AuGeAs in C2, No. 5 by HSE06 + SOC -> undoped electrical conductivity normalised by relaxation time τ (third principal axis, 300 K) 8.1e-05 ×10¹⁸ per Ω m s, undoped electrical conductivity normalised by relaxation time τ (third principal axis, 600 K) 0.025 ×10¹⁸ per Ω m s, undoped electrical conductivity normalised by relaxation time τ (third principal axis, 900 K) 0.27 ×10¹⁸ per Ω m s
Ba$_3$Ir(CN)$_3$ in P6$_3$/m, No. 176 by r2SCAN + SOC (remark: The undoped crystal's own electrons and holes change the coefficient by 10 μV/K or more up to 10¹⁸ per cm³ at 600 K and up to 10¹⁹ at 900 K, and the second set's often at heavier doping and lower temperature too. Those values, of which some even have their sign reversed, hang on the gap, and on giving electrons and holes the same relaxation time. r2SCAN usually makes a gap too narrow. HSE06 gives these bands a gap of 1.15 eV) -> σ$_{aa}$/τ at zero doping and T = 600 K 0.012 ×10¹⁸ per Ω m s, σ$_{aa}$/τ at zero doping and T = 900 K 0.19 ×10¹⁸ per Ω m s, intrinsic c-axis conductivity normalised by the relaxation time τ at 600 K 0.010 ×10¹⁸ per Ω m s, intrinsic c-axis conductivity normalised by the relaxation time τ at 900 K 0.16 ×10¹⁸ per Ω m s
Ca3SnH2 in Cmcm by r2SCAN + SOC (remark: The undoped crystal's own electrons and holes change the coefficient by 10 μV/K or more up to 10¹⁹ per cm³ at 600 K and up to 10²⁰ at 900 K, and the second set's often at heavier doping and lower temperature too. Those values, of which some even have their sign reversed, hang on the gap, and on giving electrons and holes the same relaxation time. r2SCAN usually makes a gap too narrow. HSE06 gives these bands a gap of 0.51 eV) -> intrinsic σ/τ at room temperature 0.0015 ×10¹⁸ per Ω m s, intrinsic σ/τ at 600 K 0.14 ×10¹⁸ per Ω m s, intrinsic σ/τ at 900 K 0.87 ×10¹⁸ per Ω m s
MgCd4Te5 in I-4m2 by HSE06 + SOC -> σ$_{aa}$/τ at zero doping and T = 900 K 0.00026 ×10¹⁸ per Ω m s, intrinsic c-axis conductivity normalised by the relaxation time τ at 900 K 0.00023 ×10¹⁸ per Ω m s
C$_6$H$_4$N$_{10}$S$_2$Zn in C2/c, No. 15 by r2SCAN + SOC (remark: The undoped crystal's own electrons and holes change the coefficient by 10 μV/K or more up to 10¹⁸ per cm³ at 900 K, and the second set's often at heavier doping and lower temperature too. Those values hang on the gap, and on giving electrons and holes the same relaxation time. r2SCAN usually makes a gap too narrow. HSE06 gives these bands a gap of 2.39 eV; The holes are so heavy that they may hop rather than move in bands, which the calculation assumes) -> undoped electrical conductivity over relaxation time along the best-conducting direction at 900 K 0.00078 ×10¹⁸ per Ω m s, σ/τ (no doping, second principal direction, T = 900 K) 0.00045 ×10¹⁸ per Ω m s
Li$_3$RhH$_4$ in Cmcm, No. 63 by HSE06 + SOC -> intrinsic σ/τ at 600 K 0.0017 ×10¹⁸ per Ω m s, intrinsic σ/τ at 900 K 0.073 ×10¹⁸ per Ω m s
CaPd$_2$F$_6$ in C2/c, No. 15 by r2SCAN + SOC (remark: The undoped crystal's own electrons and holes change the coefficient by 10 μV/K or more up to 10¹⁹ per cm³ at 900 K, and the second set's often at heavier doping and lower temperature too. Those values hang on the gap, and on giving electrons and holes the same relaxation time. r2SCAN usually makes a gap too narrow. HSE06 gives these bands a gap of 2.71 eV) -> undoped electrical conductivity over relaxation time along the best-conducting direction at 600 K 0.0017 ×10¹⁸ per Ω m s, undoped electrical conductivity over relaxation time along the best-conducting direction at 900 K 0.060 ×10¹⁸ per Ω m s, σ/τ (no doping, second principal direction, T = 600 K) 0.0016 ×10¹⁸ per Ω m s, σ/τ (no doping, second principal direction, T = 900 K) 0.055 ×10¹⁸ per Ω m s, undoped electrical conductivity normalised by relaxation time τ (third principal axis, 600 K) 0.00016 ×10¹⁸ per Ω m s, undoped electrical conductivity normalised by relaxation time τ (third principal axis, 900 K) 0.0039 ×10¹⁸ per Ω m s
SrCdBi$_2$ in I4/mmm, No. 139 by HSE06 + SOC -> σ$_{aa}$/τ at zero doping and T = 300 K 65 ×10¹⁸ per Ω m s, σ$_{aa}$/τ at zero doping and T = 600 K 110 ×10¹⁸ per Ω m s, σ$_{aa}$/τ at zero doping and T = 900 K 150 ×10¹⁸ per Ω m s, intrinsic c-axis conductivity normalised by the relaxation time τ at room temperature 6.9 ×10¹⁸ per Ω m s, intrinsic c-axis conductivity normalised by the relaxation time τ at 600 K 9.6 ×10¹⁸ per Ω m s, intrinsic c-axis conductivity normalised by the relaxation time τ at 900 K 11 ×10¹⁸ per Ω m s
BaGe$_7$P$_{12}$ in R$\bar{3}$, No. 148 by HSE06 + SOC -> σ$_{aa}$/τ at zero doping and T = 900 K 0.00062 ×10¹⁸ per Ω m s, intrinsic c-axis conductivity normalised by the relaxation time τ at 900 K 0.0010 ×10¹⁸ per Ω m s
Pt$_2$CuAl in P4/mmm, No. 123 by r2SCAN + SOC (remark: The undoped crystal's own electrons and holes change the coefficient by 10 μV/K or more up to 10²¹ per cm³ at 300 K, up to 10²¹ at 600 K and up to 10²¹ at 900 K, and the second set's often at heavier doping and lower temperature too. Those values hang on the overlap, and on giving electrons and holes the same relaxation time) -> intrinsic σ/τ at room temperature 350 ×10¹⁸ per Ω m s, intrinsic σ/τ at 600 K 350 ×10¹⁸ per Ω m s, intrinsic σ/τ at 900 K 350 ×10¹⁸ per Ω m s
BaAg2TiSe3S in P1 by HSE06 + SOC -> undoped electrical conductivity over relaxation time along the best-conducting direction at 900 K 0.0028 ×10¹⁸ per Ω m s, σ/τ (no doping, second principal direction, T = 900 K) 0.0020 ×10¹⁸ per Ω m s, undoped electrical conductivity normalised by relaxation time τ (third principal axis, 900 K) 0.0017 ×10¹⁸ per Ω m s
Ag$_2$CuPO$_4$ in P1, No. 1 by HSE06 + SOC -> intrinsic σ/τ at 900 K 0.00049 ×10¹⁸ per Ω m s
SrP$_3$ in C2/m, No. 12 by HSE06 + SOC -> intrinsic σ/τ at 600 K 0.00076 ×10¹⁸ per Ω m s, intrinsic σ/τ at 900 K 0.030 ×10¹⁸ per Ω m s
Bi$_2$GeTe$_4$ in R$\bar{3}$m, No. 166 by r2SCAN + SOC (remark: The undoped crystal's own electrons and holes change the coefficient by 10 μV/K or more up to 10¹⁹ per cm³ at 300 K, up to 10²⁰ at 600 K and up to 10²⁰ at 900 K, and the second set's often at heavier doping and lower temperature too. Those values hang on the gap, and on giving electrons and holes the same relaxation time. r2SCAN usually makes a gap too narrow. HSE06 gives these bands a gap of 0.07 eV) -> σ$_{aa}$/τ at zero doping and T = 300 K 0.65 ×10¹⁸ per Ω m s, σ$_{aa}$/τ at zero doping and T = 600 K 3.2 ×10¹⁸ per Ω m s, σ$_{aa}$/τ at zero doping and T = 900 K 7.1 ×10¹⁸ per Ω m s, intrinsic c-axis conductivity normalised by the relaxation time τ at room temperature 0.080 ×10¹⁸ per Ω m s, intrinsic c-axis conductivity normalised by the relaxation time τ at 600 K 0.74 ×10¹⁸ per Ω m s, intrinsic c-axis conductivity normalised by the relaxation time τ at 900 K 2.2 ×10¹⁸ per Ω m s
Bi2TeI in R-3m by r2SCAN + SOC (remark: The undoped crystal's own electrons and holes change the coefficient by 10 μV/K or more up to 10²⁰ per cm³ at 300 K, up to 10²⁰ at 600 K and up to 10²¹ at 900 K, and the second set's often at heavier doping and lower temperature too. Those values, of which some even have their sign reversed, hang on the overlap, and on giving electrons and holes the same relaxation time. r2SCAN can close a real gap. HSE06 gives these bands no gap) -> intrinsic σ/τ at room temperature 7.4 ×10¹⁸ per Ω m s, intrinsic σ/τ at 600 K 12 ×10¹⁸ per Ω m s, intrinsic σ/τ at 900 K 14 ×10¹⁸ per Ω m s
Sr2AlSiP in P21/m by r2SCAN + SOC (remark: The undoped crystal's own electrons and holes change the coefficient by 10 μV/K or more up to 10¹⁸ per cm³ at 600 K and up to 10¹⁹ at 900 K, and the second set's often at heavier doping and lower temperature too. Those values hang on the gap, and on giving electrons and holes the same relaxation time. r2SCAN usually makes a gap too narrow. HSE06 gives these bands a gap of 0.73 eV) -> intrinsic σ/τ at room temperature 0.00066 ×10¹⁸ per Ω m s, intrinsic σ/τ at 600 K 0.13 ×10¹⁸ per Ω m s, intrinsic σ/τ at 900 K 0.91 ×10¹⁸ per Ω m s
CuZnGaSe$_3$ in Cm, No. 8 by HSE06 + SOC -> intrinsic σ/τ at 600 K 5.2e-05 ×10¹⁸ per Ω m s, intrinsic σ/τ at 900 K 0.0042 ×10¹⁸ per Ω m s
beta-gold monoselenide by HSE06 + SOC -> undoped electrical conductivity over relaxation time along the best-conducting direction at room temperature 0.26 ×10¹⁸ per Ω m s, undoped electrical conductivity over relaxation time along the best-conducting direction at 600 K 2.8 ×10¹⁸ per Ω m s, undoped electrical conductivity over relaxation time along the best-conducting direction at 900 K 7.9 ×10¹⁸ per Ω m s, σ/τ (no doping, second principal direction, T = 300 K) 0.20 ×10¹⁸ per Ω m s, σ/τ (no doping, second principal direction, T = 600 K) 2.3 ×10¹⁸ per Ω m s, σ/τ (no doping, second principal direction, T = 900 K) 6.6 ×10¹⁸ per Ω m s
Cd$_5$Te$_4$S in R3m, No. 160 by HSE06 + SOC -> σ$_{aa}$/τ at zero doping and T = 600 K 0.00072 ×10¹⁸ per Ω m s, σ$_{aa}$/τ at zero doping and T = 900 K 0.019 ×10¹⁸ per Ω m s
Bi$_2$GeSe$_4$ in R$\bar{3}$m, No. 166 by HSE06 + SOC -> σ$_{aa}$/τ at zero doping and T = 300 K 0.0015 ×10¹⁸ per Ω m s, σ$_{aa}$/τ at zero doping and T = 600 K 0.12 ×10¹⁸ per Ω m s, σ$_{aa}$/τ at zero doping and T = 900 K 0.77 ×10¹⁸ per Ω m s, intrinsic c-axis conductivity normalised by the relaxation time τ at room temperature 0.00039 ×10¹⁸ per Ω m s, intrinsic c-axis conductivity normalised by the relaxation time τ at 600 K 0.035 ×10¹⁸ per Ω m s, intrinsic c-axis conductivity normalised by the relaxation time τ at 900 K 0.25 ×10¹⁸ per Ω m s
TlSe-type thallium indium ditelluride by r2SCAN + SOC (remark: The undoped crystal's own electrons and holes change the coefficient by 10 μV/K or more up to 10¹⁸ per cm³ at 600 K and up to 10¹⁹ at 900 K, and the second set's often at heavier doping and lower temperature too. Those values hang on the gap, and on giving electrons and holes the same relaxation time. r2SCAN usually makes a gap too narrow. HSE06 gives these bands a gap of 0.84 eV) -> intrinsic σ/τ at room temperature 7.5e-06 ×10¹⁸ per Ω m s, intrinsic σ/τ at 600 K 0.011 ×10¹⁸ per Ω m s, intrinsic σ/τ at 900 K 0.16 ×10¹⁸ per Ω m s
BiAsSe3 in R3m by HSE06 + SOC -> intrinsic σ/τ at room temperature 0.00016 ×10¹⁸ per Ω m s, intrinsic σ/τ at 600 K 0.046 ×10¹⁸ per Ω m s, intrinsic σ/τ at 900 K 0.41 ×10¹⁸ per Ω m s
Sr$_4$Sn$_4$O$_{11}$ in P1, No. 1 by HSE06 + SOC -> intrinsic σ/τ at 900 K 5e-05 ×10¹⁸ per Ω m s
HgGa$_4$As$_4$Se in R3m, No. 160 by r2SCAN + SOC (remark: The undoped crystal's own electrons and holes change the coefficient by 10 μV/K or more up to 10¹⁸ per cm³ at 600 K and up to 10¹⁹ at 900 K, and the second set's often at heavier doping and lower temperature too. Those values, of which some even have their sign reversed, hang on the gap, and on giving electrons and holes the same relaxation time. r2SCAN usually makes a gap too narrow. HSE06 gives these bands a gap of 0.90 eV) -> σ$_{aa}$/τ at zero doping and T = 300 K 8.5e-05 ×10¹⁸ per Ω m s, σ$_{aa}$/τ at zero doping and T = 600 K 0.026 ×10¹⁸ per Ω m s, σ$_{aa}$/τ at zero doping and T = 900 K 0.22 ×10¹⁸ per Ω m s, intrinsic c-axis conductivity normalised by the relaxation time τ at room temperature 6.6e-05 ×10¹⁸ per Ω m s, intrinsic c-axis conductivity normalised by the relaxation time τ at 600 K 0.022 ×10¹⁸ per Ω m s, intrinsic c-axis conductivity normalised by the relaxation time τ at 900 K 0.19 ×10¹⁸ per Ω m s